First-principles data

trigonal zirconium vanadium iodide (ZrVI6) in P-31m; r2SCAN+D3(BJ) (remark: not the ground state); cell volume V: 303.9 Å³; number of formula units Z: 1; volume per atom: 37.99 Å³
tetragonal TaRuCoAl intermetallic in P4mm; DFT (LDA); cell volume V (Z = 1): 53.53 Å³